* ZnHgSeTe (space group No. 156): MACE-MPA-0 (machine-learned potential) cell volume V 120.8 Å³, number of formula units Z 1, volume per atom 30.21 Å³
* WScMgCaO₆ (space group No. 8): BEEF-vdW volume of the conventional unit cell 239.5 Å³, number of atoms in the cell 20, volume per atom 11.97 Å³
* AlFe₂Ge (space group No. 225): r2SCAN unit cell volume (Z = 4) 187.4 Å³, volume per atom 11.71 Å³
* AlCr₃N (space group No. 221): PBEsol unit cell volume (Z = 1) 54.14 Å³
* CZGeSe (Cu₂ZnGeSe₄) (space group No. 40): PET-MAD-S 1.6 (machine-learned potential) cell volume (32 atoms) 699.0 Å³
* MoAlCu4 (space group C2): PBEsol cell volume V (Z = 2) 152.1 Å³, volume per atom 12.67 Å³
* ZnCa₂Si (space group No. 11): r2SCAN volume of the conventional unit cell 197.5 Å³, number of formula units Z 2
* GaAgAu₂ (space group No. 166): BEEF-vdW conventional cell volume (hexagonal axes) 221.4 Å³, number of atoms in the cell 12, volume per atom 18.45 Å³
* Mg3Ir2Ag (space group P4/mmm): r2SCAN conventional cell volume (6 atoms) 94.14 Å³
* zinc orthogermanate (Zn₂GeO₄) (space group No. 148): PBEsol volume of the unit cell (hexagonal axes) 1675 Å³, number of atoms in the cell 126
* Zn₁₈CdMg₁₇Se₁₈S₁₈ (space group No. 156): r2SCANh conventional cell volume (Z = 1) 1642 Å³
* GaInFe₄Ta₂ (space group No. 123): r2SCAN cell volume 113.5 Å³, number of formula units Z 1
* Pd₂La₃O₆ (space group No. 139): r2SCAN volume of the unit cell 324.1 Å³, number of formula units Z 2
* HfRh2Ga (space group I4/mmm): r2SCAN cell volume V (Z = 2) 122.6 Å³
* Li2B2Se5 (space group C2/c): r2SCAN+rVV10 unit cell volume 658.1 Å³, number of formula units Z 4
* GaAgMgSe₃ (space group No. 8): r2SCAN unit cell volume 304.5 Å³, number of formula units Z 2